ZrPd4Zn5 (P4/mmm) by DFT (r2SCAN) → E above hull 42 meV atom⁻¹, atomisation energy per atom 3.47 eV atom⁻¹, total density of states (TDOS) at EF 0.39 per eV per atom, unrenormalised electronic heat capacity coefficient 9.1 mJ/(mol K²), mass density 9.48 g/cm3
BaLa2Ru (R3m) by PBEsol+DMFT → electronic specific heat coefficient 5.328 mJ/(mol K²)
L12 TiPd3, biaxial ε∥ = -3%, (111) plane by PBEsol+DMFT → electronic specific heat coefficient 3.664 mJ/(mol K²)
Sr2Au2Al3 (C2/m) by DFT (r2SCAN) → E above hull 66 meV atom⁻¹, atomisation energy per atom 3.59 eV atom⁻¹, total density of states (TDOS) at EF 0.48 per eV per atom, unrenormalised electronic heat capacity coefficient 7.91 mJ/(mol K²), mass density 6.60 g/cm3, ΔEf with SOC -0.586 eV atom⁻¹
x-Ca2SiO4 by DFT (r2SCAN) → phonon entropy at 50 K 8.4 J/(mol K), phonon entropy at 100 K 31.5 J/(mol K), phonon entropy at 200 K 84.0 J/(mol K), phonon entropy at 298 K 128.8 J/(mol K), phonon entropy at 600 K 228.9 J/(mol K), phonon entropy at 1000 K 312.2 J/(mol K) [measured: Ca2SiO4 (orthorhombic): standard entropy 120 J/(mol K)]
Sc2Au4Zn5 (Fmmm) by DFT (r2SCAN) → E above hull 49 meV atom⁻¹, atomisation energy per atom 3.10 eV atom⁻¹, total density of states (TDOS) at EF 0.29 per eV per atom, unrenormalised electronic heat capacity coefficient 7.6 mJ/(mol K²), mass density 10.22 g/cm3, ΔEf with SOC -0.475 eV atom⁻¹
BaMn3S4 (P3121) by PET-OMat, harmonic, on a structure that the potential relaxed and DFT didn't → edge ratio ν_high/ν_low of the lowest-lying vibrational band gap predicted by an ML potential (1 for a gapless spectrum) 1.13, zero-point energy from a machine-learned potential 31.2 meV atom⁻¹, vibrational entropy at 298 K from a machine-learning potential 281.6 J/(mol K)
Sc2CuGa3 (P3m1) by DFT (r2SCAN) → E above hull 0.0 meV atom⁻¹, atomisation energy per atom 4.04 eV atom⁻¹, total density of states (TDOS) at EF 0.17 per eV per atom, unrenormalised electronic heat capacity coefficient 2.46 mJ/(mol K²), mass density 5.84 g/cm3
HfZrZn4 (F-43m) by DFT (r2SCAN) → E above hull 2 meV atom⁻¹, atomisation energy per atom 3.32 eV atom⁻¹, total density of states (TDOS) at EF 0.44 per eV per atom, unrenormalised electronic heat capacity coefficient 6.24 mJ/(mol K²), mass density 8.99 g/cm3, ΔEf with SOC -0.329 eV atom⁻¹
ScGa2CrSe6 (P21/m) by PET-OMat, harmonic, on a structure that the potential relaxed and DFT didn't → edge ratio ν_high/ν_low of the lowest-lying vibrational band gap predicted by an ML potential (1 for a gapless spectrum) 1.08, zero-point energy from a machine-learned potential 29.1 meV atom⁻¹, vibrational entropy at 298 K from a machine-learning potential 360 J/(mol K)
MgNi2O3 (P-3m1) by r2SCAN+U → phonon entropy at 50 K 1.8 J/(mol K), phonon entropy at 100 K 15.0 J/(mol K), phonon entropy at 200 K 58.8 J/(mol K), phonon entropy at 298 K 100.8 J/(mol K), phonon entropy at 600 K 192.0 J/(mol K), phonon entropy at 1000 K 265.2 J/(mol K)
Li3AuS2 (Ibam) by DFT (r2SCAN) → Cv(50 K) 30.0 J/(mol K), Cv(100 K) 67.8 J/(mol K), Cv(200 K) 114.6 J/(mol K), Cv(298 K) 132.0 J/(mol K), Cv(600 K) 144.6 J/(mol K), Cv(1000 K) 147.6 J/(mol K)
Mg5In3 (Fmmm) by DFT (r2SCAN) → E above hull 10 meV atom⁻¹, atomisation energy per atom 2.09 eV atom⁻¹, total density of states (TDOS) at EF 0.35 per eV per atom, unrenormalised electronic heat capacity coefficient 6.64 mJ/(mol K²), mass density 4.29 g/cm3
MgMnGa2O6 (R3) by r2SCAN+U → Cv(50 K) 12 J/(mol K), Cv(100 K) 53 J/(mol K), Cv(200 K) 133 J/(mol K), Cv(298 K) 180 J/(mol K), Cv(600 K) 228 J/(mol K), Cv(1000 K) 241 J/(mol K)
V4Al5 (I4/mmm) by DFT (r2SCAN) → atomisation energy per atom 4.31 eV atom⁻¹, total density of states (TDOS) at EF 0.42 per eV per atom, unrenormalised electronic heat capacity coefficient 9.00 mJ/(mol K²), mass density 4.24 g/cm3
Hf4AlC2Se (P-6m2) by DFT (r2SCAN) → E above hull 24 meV atom⁻¹, atomisation energy per atom 6.88 eV atom⁻¹, total density of states (TDOS) at EF 0.17 per eV per atom, unrenormalised electronic heat capacity coefficient 3.20 mJ/(mol K²), mass density 10.8 g/cm3, ΔEf with SOC -1.026 eV atom⁻¹
Co2PtNi3Al6 (P2/m), (100) surface, 6.1 Å film by PBEsol+DMFT → electronic specific heat coefficient 25.15 mJ/(mol K²)
Au6InSn (P4/mmm) by DFT (r2SCAN) → E above hull 69 meV atom⁻¹, atomisation energy per atom 3.31 eV atom⁻¹, total density of states (TDOS) at EF 0.29 per eV per atom, unrenormalised electronic heat capacity coefficient 5.44 mJ/(mol K²), mass density 15.72 g/cm3, ΔEf with SOC -0.034 eV atom⁻¹
PdPtGe2 (Pmn21) by PBEsol+DMFT → electronic specific heat coefficient 2.396 mJ/(mol K²)
Co4Ga (I4/m), biaxial ε∥ = -3.6%, (001) plane by PBEsol+DMFT → electronic specific heat coefficient 53.00 mJ/(mol K²)
Sr2NBr (R-3m) by DFT-PBEsol → mean linear expansion coefficient α at 300 K 16.49 ppm/K, Grüneisen coefficient at a temperature of 300 K 1.536, constant-pressure heat capacity (Cp) at 300 K 95.64 J/(mol K), third-law entropy at 298.15 K 142.24 J/(mol K)
LaRhP (P63/mmc) by PBEsol+DMFT → electronic specific heat coefficient 5.397 mJ/(mol K²)
SrYPt4 (F-43m) by DFT (r2SCAN) → E above hull 60 meV atom⁻¹, atomisation energy per atom 5.79 eV atom⁻¹, total density of states (TDOS) at EF 0.73 per eV per atom, unrenormalised electronic heat capacity coefficient 10.32 mJ/(mol K²), mass density 13.77 g/cm3, ΔEf with SOC -0.997 eV atom⁻¹
Y2Ni3CuAl4 (P-4m2) by DFT (r2SCAN) → E above hull 68 meV atom⁻¹, atomisation energy per atom 4.59 eV atom⁻¹, total density of states (TDOS) at EF 0.69 per eV per atom, unrenormalised electronic heat capacity coefficient 16.3 mJ/(mol K²), mass density 5.30 g/cm3